Computed values

monoclinic Sr$_6$IrAu (C2/m)
functional: r2SCAN+rVV10
Sr–Ir nearest-neighbor distance: 2.91 Å
Sr–Au nearest-neighbor distance: 3.10 Å

Nb13Au3 (Pmmm)
functional: r²SCAN
Nb–Nb nearest-neighbor distance: 2.55 Å
Nb–Au nearest-neighbor distance: 2.91 Å

triclinic IrPtGe$_6$S$_2$ (P$\bar{1}$)
functional: r²SCAN
Ge–S nearest-neighbor distance: 2.37 Å
Ir–Ge nearest-neighbor distance: 2.42 Å
Pt–Ge nearest-neighbor distance: 2.49 Å

trigonal TlSrYCl$_6$ (P$\bar{3}$1c)
functional: r2SCAN+rVV10
Y–Cl nearest-neighbor distance: 2.64 Å
Sr–Cl nearest-neighbor distance: 2.88 Å
Tl–Cl nearest-neighbor distance: 3.17 Å

Na₂ThBr₆ (#58)
functional: r2SCAN+rVV10
Th–Br nearest-neighbor distance: 2.84 Å
Na–Br nearest-neighbor distance: 2.91 Å

SrCaMnS3 (Cmcm)
functional: r²SCAN
Mn–S nearest-neighbor distance: 2.35 Å
Ca–S nearest-neighbor distance: 2.82 Å
Sr–S nearest-neighbor distance: 3.07 Å

orthorhombic NaEuPd$_2$Sn$_4$ (Amm2)
functional: r²SCAN
Pd–Sn nearest-neighbor distance: 2.76 Å
Na–Pd nearest-neighbor distance: 3.04 Å
Eu–Pd nearest-neighbor distance: 3.08 Å

NiSi (C2/m)
functional: r²SCAN
Ni–Si nearest-neighbor distance: 2.28 Å

orthorhombic ScSeI (Pmmn)
functional: r2SCAN+rVV10
Sc–Se nearest-neighbor distance: 2.68 Å
Sc–I nearest-neighbor distance: 2.88 Å

monoclinic C$_8$H$_{16}$FeN$_4$Na$_2$O$_4$S$_2$ (P2$_1$/c)
functional: r2SCAN+rVV10
Na–N nearest-neighbor distance: 2.39 Å

orthorhombic LiAgSnBr$_4$ (Imma)
functional: r2SCAN+rVV10
Li–Br nearest-neighbor distance: 2.52 Å
Ag–Br nearest-neighbor distance: 2.85 Å
Sn–Br nearest-neighbor distance: 2.96 Å

tetragonal Hf$_2$Rh$_9$Sn (P4/mmm)
functional: r²SCAN
Hf–Rh nearest-neighbor distance: 2.76 Å
Rh–Rh nearest-neighbor distance: 2.76 Å
Rh–Sn nearest-neighbor distance: 2.77 Å

orthorhombic SrLaAuO$_3$ (Cmcm)
functional: r²SCAN
Au–O nearest-neighbor distance: 2.00 Å
La–O nearest-neighbor distance: 2.39 Å
Sr–O nearest-neighbor distance: 2.42 Å

monoclinic Ta$_2$RhSi$_2$ (C2/m)
functional: r²SCAN
Rh–Si nearest-neighbor distance: 2.31 Å
Ta–Si nearest-neighbor distance: 2.61 Å

tetragonal Nb$_{14}$MoSn (P4/mmm)
functional: r²SCAN
Nb–Nb nearest-neighbor distance: 2.80 Å
Nb–Mo nearest-neighbor distance: 2.81 Å
Nb–Sn nearest-neighbor distance: 2.93 Å

C9H10ClNO (P-1)
functional: r2SCAN+rVV10
H–N nearest-neighbor distance: 1.04 Å
C–H nearest-neighbor distance: 1.08 Å
C–O nearest-neighbor distance: 1.28 Å
C–N nearest-neighbor distance: 1.31 Å
C–C nearest-neighbor distance: 1.37 Å
C–Cl nearest-neighbor distance: 1.74 Å

orthorhombic Sc$_4$SiCBi (Cmcm)
functional: r²SCAN
Sc–C nearest-neighbor distance: 2.21 Å
Sc–Si nearest-neighbor distance: 2.92 Å
Sc–Bi nearest-neighbor distance: 2.93 Å

Zr3Ta3FeGa2 (P-62m)
functional: r²SCAN
Ta–Fe nearest-neighbor distance: 2.47 Å
Zr–Ga nearest-neighbor distance: 2.83 Å

Ta3Te4S2 (C2/m)
functional: r2SCAN+rVV10
Ta–S nearest-neighbor distance: 2.40 Å
Ta–Te nearest-neighbor distance: 2.69 Å

PaHf2Se6 (C2/m)
functional: r2SCAN+rVV10
Hf–Se nearest-neighbor distance: 2.65 Å
Pa–Se nearest-neighbor distance: 2.83 Å

orthorhombic Sr$_2$ZnNpS$_5$ (Cmc2$_1$)
functional: r²SCAN
Zn–S nearest-neighbor distance: 2.25 Å
Np–S nearest-neighbor distance: 2.63 Å
Sr–S nearest-neighbor distance: 2.96 Å

monoclinic C$_{16}$H$_{16}$N$_2$O$_4$Se (C2/c)
functional: r2SCAN+rVV10
C–H nearest-neighbor distance: 1.08 Å
H–O nearest-neighbor distance: 1.08 Å
C–O nearest-neighbor distance: 1.23 Å
C–N nearest-neighbor distance: 1.33 Å
C–C nearest-neighbor distance: 1.35 Å
C–Se nearest-neighbor distance: 1.95 Å

hexagonal ZrAgSn (P6$_3$mc)
functional: r²SCAN
Ag–Sn nearest-neighbor distance: 2.72 Å
Zr–Ag nearest-neighbor distance: 3.07 Å

rhombohedral CaMg$_2$Ni$_9$ (R$\bar{3}$m)
functional: r²SCAN
Ni–Ni nearest-neighbor distance: 2.38 Å
Ca–Ni nearest-neighbor distance: 2.78 Å
Mg–Ni nearest-neighbor distance: 2.78 Å